DFT results

Calculations on GaZnAg2 [No. 65] with DFT-HSE06 (remark: doubtful: it relaxed to a cell whose proportions differ from the given one's by over 8%) yield a conventional cell volume (8 atoms) of 133.4 Å³. Calculations on TiNF [No. 59] with optB86b-vdW yield a conventional cell volume (6 atoms) of 69.72 Å³. Calculations on BaSrTi2O6 [P4/mmm] with DFT-HSE06 yield a conventional cell volume of 121.9 Å³ and a number of atoms in the cell of 10. Calculations on CuY2Ge6 [No. 38] with DFT-PBEsol yield a conventional cell volume of 341.0 Å³, a number of formula units Z of 2 and a volume per atom of 18.94 Å³. Calculations on α-MgH2 with AM05 yield a conventional cell volume of 61.57 Å³ and a number of atoms in the cell of 6. Calculations on SnPd9Ge2 [No. 123] with DFT-r2SCAN yield a conventional cell volume of 182.3 Å³ and a number of atoms in the cell of 12. With r2SCAN+rVV10, we obtain for MgNaCsSe2 [No. 119] a conventional cell volume of 298.4 Å³ and a number of formula units Z of 2. Calculations on ReNbO6 [No. 4] with r2SCAN+rVV10 yield a conventional cell volume (16 atoms) of 196.5 Å³. With DFT-r2SCAN, we obtain for Pd4Nb3Si4 [No. 71] a conventional cell volume of 335.6 Å³ and a number of atoms in the cell of 22. Calculations on Au2Mo3Ta [No. 38] with DFT-r2SCAN yield a conventional cell volume of 197.5 Å³ and a number of atoms in the cell of 12. Calculations on W3Ta4Ti [No. 123] with DFT-r2SCAN yield a conventional cell volume (8 atoms) of 135.3 Å³. Calculations on Ga4AlP2Bi2Sb [Cm] with HSE12s yield a conventional cell volume of 521.8 Å³ and a number of atoms in the cell of 20. Calculations on K4InBr4Cl [I4/m] with DFT-PBEsol yield a conventional cell volume of 683.9 Å³ and a number of formula units Z of 2. With DFT-r2SCAN, we obtain for HfMg14Sb [No. 38] a conventional cell volume of 712.3 Å³ and a number of atoms in the cell of 32. With DFT-r2SCAN, we obtain for MoRa3O6 [No. 148] a conventional cell volume (hexagonal axes, 30 atoms) of 540.6 Å³. Calculations on monoclinic InSe with HSE06+D3(BJ) yield a conventional cell volume (8 atoms) of 199.0 Å³. With DFT-r2SCAN, we obtain for Pb2GeSiO8 [C2/m] a conventional cell volume of 267.3 Å³, a number of atoms in the cell of 24 and a volume per atom of 11.14 Å³. Calculations on HgCs2Cl4 [No. 62] with PBE+D3 yield a conventional cell volume of 1011 Å³ and a number of atoms in the cell of 28. Calculations on FeCu2Na3O6 [No. 12] with r2SCAN+U yield a conventional cell volume (Z = 2) of 253.0 Å³. With r2SCAN+SOC, we obtain for Zr4Ge2CN [No. 164] a conventional cell volume of 129.6 Å³ and a number of atoms in the cell of 8. With DFT-r2SCAN, we obtain for In7FeMg8F40 [No. 5] a conventional cell volume of 1448 Å³, a number of atoms in the cell of 112 and a volume per atom of 12.93 Å³. Calculations on CuNb [No. 123] with DFT-PBEsol yield a conventional cell volume of 28.96 Å³ and a number of formula units Z of 1. Calculations on Bi2Sb2TeSe5 [No. 10] with r2SCAN+rVV10 yield a conventional cell volume of 291.0 Å³, a number of formula units Z of 1 and a volume per atom of 29.10 Å³. With DFT-r2SCAN, we obtain for Na2CO3 [No. 194] a conventional cell volume of 144.5 Å³ and a number of formula units Z of 2. With DFT-r2SCAN, we obtain for NiCoHf2 [No. 11] a conventional cell volume of 125.1 Å³ and a number of atoms in the cell of 8. With HSEsol, we obtain for Ga3Co2Mn [No. 123] (remark: doubtful: the run may have ended in a false, metastable or unconverged electronic or spin state) a conventional cell volume of 73.87 Å³, a number of atoms in the cell of 6 and a volume per atom of 12.31 Å³. With Stillinger-Weber (force field), we obtain for Cd2Hg2SeTe3 [P3m1] a conventional cell volume of 259.1 Å³ and a number of formula units Z of 1. With r2SCAN+D3(BJ)-ATM, we obtain for CaSO [No. 44] a conventional cell volume of 107.7 Å³ and a number of atoms in the cell of 6. Calculations on zinc-blende ZnTe with DFT-PBE yield a conventional cell volume (8 atoms) of 236.2 Å³. With vdW-DF3-opt1, we obtain for Al4Ga3ZnLa2 [No. 115] a conventional cell volume of 198.9 Å³, a number of atoms in the cell of 10 and a volume per atom of 19.89 Å³. Calculations on C12H6Te6 [No. 15] with rVV10 yield a conventional cell volume of 1700 Å³, a number of atoms in the cell of 96 and a volume per atom of 17.71 Å³. Calculations on Sn3GeO8 [Immm] with DFT-PBE yield a conventional cell volume of 285.6 Å³ and a number of atoms in the cell of 24.